Task: estimate the rVV10 result for a two-dimensional structure of MoSTe in R3m, #160 (layer number N = 1).
Answer: cleavage energy Ecl 0.6 J/m^2

Task: estimate the PBE+D3(BJ) result for a two-dimensional structure of HfO2 in P-3m1, #164 (number of layers: 3).
Answer: cleavage energy Ecl 0.4 J/m^2

Task: estimate the optB88-vdW result for a two-dimensional structure of 1T-HfS2 in P-3m1, #164 (number of layers: 2).
Answer: cleavage energy Ecl 0.5 J/m^2

Q: What does r²SCAN+D3(BJ)-ATM give for a two-dimensional structure of ordered GaTe0.5Se0.5 in R3m, #160 (layer number N = 1)?
A: The cleavage energy Ecl is 0.2 J/m^2.

Task: estimate the r²SCAN+D3(BJ) result for a two-dimensional structure of SrSbSe2F in P4/nmm, #129 (number of layers: 2).
Answer: cleavage energy Ecl 0.5 J/m^2

Task: estimate the MACE-MPA-0+D3(BJ) (machine-learned potential) result for a two-dimensional structure of 2H-SnS2 in P-3m1, #164 (number of layers: 4).
Answer: cleavage energy Ecl 0.3 J/m^2

Task: estimate the vdW-DF-cx result for a two-dimensional structure of rhombohedral CrCl3 in R-3, #148 (number of layers: 2).
Answer: cleavage energy Ecl 0.3 J/m^2

Q: What does CHGNet 0.3.0+D3(BJ) (machine-learned potential) give for a two-dimensional structure of tetradymite-type Sb2SeTe2 (layer number N = 1)?
A: The cleavage energy Ecl is 0.4 J/m^2.

Q: What does MACE-MPA-0+D3(BJ) (machine-learned potential) give for a two-dimensional structure of ordered Sc2Se1.5Te1.5 in P2/m, #10 (layer number N = 1)?
A: The cleavage energy Ecl is 0.4 J/m^2.

Task: estimate the DFT (PBE) result for a two-dimensional structure of PtS2 in P-3m1, #164 (number of layers: 3) (remark: doubtful: it includes the strain energy of another functional's geometry).
Answer: cleavage energy Ecl -0.2 J/m^2

Task: estimate the PBE+D3(BJ) result for a two-dimensional structure of ordered WS1.5Se0.5 in Pm, #6 (layer number N = 1).
Answer: cleavage energy Ecl 0.6 J/m^2

Task: estimate the rev-vdW-DF2 result for a two-dimensional structure of 2H-WTe2 in P63/mmc, #194 (number of layers: 3).
Answer: cleavage energy Ecl 0.4 J/m^2

Q: What does r²SCAN+D3(BJ) give for a two-dimensional structure of ZrHfSe2Te2 in P2/m, #10 (layer number N = 1)?
A: The cleavage energy Ecl is 0.3 J/m^2.

Task: estimate the rev-vdW-DF2 result for a two-dimensional structure of SnGeSeTe in Pm, #6 (number of layers: 2) (remark: doubtful).
Answer: cleavage energy Ecl 0.5 J/m^2

Q: What does r²SCAN+rVV10 give for a sheet of BN in P-6m2 (5 layers)?
A: The cleavage energy Ecl is 0.4 J/m^2.

Q: What does optB88-vdW give for a two-dimensional structure of ordered W0.5Mo0.5Te2 in Pmmn, #59 (number of layers: 2)?
A: The cleavage energy Ecl is 0.4 J/m^2.

Q: What does PET-OMAD-S+D3(BJ) (machine-learned potential) give for a two-dimensional structure of bulk Janus 3R-MoSSe (number of layers: 2)?
A: The cleavage energy Ecl is 0.9 J/m^2.

Task: estimate the PET-OMat-S+D3(BJ) (machine-learned potential) result for a sheet of PbSn3O4 in Amm2 (1 layer).
Answer: cleavage energy Ecl 0.5 J/m^2

Task: estimate the MACE-MPA-0+D3(BJ) (machine-learned potential) result for a two-dimensional structure of ScSbSe2Te in R3m, #160 (number of layers: 2).
Answer: cleavage energy Ecl 0.5 J/m^2

Task: estimate the PET-OMat-S+D3(BJ) (machine-learned potential) result for a sheet of Mo3S5Se in Cm (1 layer).
Answer: cleavage energy Ecl 0.5 J/m^2

Task: estimate the r²SCAN+rVV10 result for a sheet of Ti3SnS8 in P-3m1 (1 layer).
Answer: cleavage energy Ecl 0.3 J/m^2

Task: estimate the r²SCAN+D3(BJ) result for a two-dimensional structure of PtTiSe3Te in Pm, #6 (layer number N = 1).
Answer: cleavage energy Ecl 0.4 J/m^2

Task: estimate the PBE+D3(BJ) result for a two-dimensional structure of AlTi5I2 in I4/mmm, #139 (layer number N = 1).
Answer: cleavage energy Ecl 0.4 J/m^2

Q: What does r²SCAN+rVV10 give for a sheet of SnMoS2Se2 in Pm (2 layers)?
A: The cleavage energy Ecl is 0.4 J/m^2.

Task: estimate the MACE-MPA-0+D3(BJ) (machine-learned potential) result for a two-dimensional structure of MoW2S4Se2 in Cm, #8 (number of layers: 2).
Answer: cleavage energy Ecl 0.5 J/m^2

Q: What does PET-OMAD-S+D3(BJ) (machine-learned potential) give for a two-dimensional structure of ordered WS0.5Se1.5 in Pmn21, #31 (layer number N = 1)?
A: The cleavage energy Ecl is 0.9 J/m^2.

Task: estimate the PBE+D3(BJ) result for a two-dimensional structure of Ti2CO2 in I-4m2, #119 (number of layers: 2).
Answer: cleavage energy Ecl 0.6 J/m^2

Task: estimate the PBE+D3(BJ) result for a sheet of BiSbS3 in R3m (1 layer).
Answer: cleavage energy Ecl 0.4 J/m^2

Task: estimate the r²SCAN+D3(BJ)-ATM result for a two-dimensional structure of ZnSn3O4 in Pmm2, #25 (number of layers: 2).
Answer: cleavage energy Ecl 0.4 J/m^2

Task: estimate the r²SCAN+D3(BJ) result for a two-dimensional structure of vulcanite CuTe (number of layers: 2).
Answer: cleavage energy Ecl 0.4 J/m^2

Q: What does optB88-vdW give for a two-dimensional structure of Sb2S3 in R-3m, #166 (number of layers: 2)?
A: The cleavage energy Ecl is 0.4 J/m^2.

Q: What does DFT (LDA) give for a sheet of BiSbSeTe2 in R3m (2 layers)?
A: The cleavage energy Ecl is 0.4 J/m^2.